Computed values

Calculations on InAl₃ (space group Pm3̄m, cubic) with r2SCAN meta-GGA yield a volume of the conventional unit cell (4 atoms) of 73.76 Å³. Calculations on B20 PtGa with DFT (PBE) yield a unit cell volume of 122.9 Å³ and a number of atoms in the cell of 8. Calculations on Rb₂ZnH₄ (space group I4/mmm, tetragonal) with BEEF-vdW yield a unit cell volume of 242.4 Å³ and a number of atoms in the cell of 14. With r2SCAN meta-GGA, we obtain for Co₃Ga₂Al₂ (space group R3̄m, rhombohedral) a cell volume (hexagonal axes) of 266.4 Å³, a number of atoms in the cell of 21 and a volume per atom of 12.68 Å³. Calculations on MnRu5Ga4 (space group P4/mmm) with PET-OMat-S (machine-learned potential) yield a cell volume (10 atoms) of 137.6 Å³ and a volume per atom of 13.76 Å³. With PBEsol+D3, we obtain for BaGeS₂ (space group Pm, monoclinic) a unit cell volume (4 atoms) of 99.59 Å³. Calculations on eta-TiNi₃ with revPBE yield a conventional cell volume of 191.8 Å³ and a number of atoms in the cell of 16. Calculations on AgCu₂PSe₄ (space group Pmn2₁, orthorhombic) with r2SCAN meta-GGA yield a unit-cell volume (16 atoms) of 348.5 Å³.